Computed values

Task: estimate the OFR2 result for CdScPS (R3m).
Answer: computed Eg^dir 2.247 eV